First-principles data

According to DFT (r2SCAN), tetragonal AgFeHf2 in P4/mmm has a principal EFG component V_zz at the Hf site of 3.15 ×10²¹ V/m², a η_Q(Hf) of 0.00, an absolute value of the nuclear quadrupole coupling constant of hafnium of 256 MHz, a highest pure quadrupole resonance frequency of hafnium of 55.0 MHz, a principal EFG component V_zz at the Fe site of 1.28 ×10²¹ V/m² and a η_Q(Fe) of 0.00.
According to r²SCAN+rVV10, a TaN(10-10) [P-6m2]/Bi2Se3(0001) stack has a shortest film–substrate distance of 3.08 Å and an interface dipole of 0.02 eV.
At the DFT (r2SCAN) level, hexagonal In6IrGe2 in P-62m shows an imaginary dielectric function ε_2 (interband only) at 3 eV of 17 and an imaginary dielectric function ε_2 (interband only) at 5 eV of 4.9.
According to PET-MAD-S 1.6+D3(BJ) (machine-learned potential), tetragonal PbMg2SiSb4 in I-4 (under biaxial strain of -1.6% in the (001) plane) has a volume of 32 Å3/atom.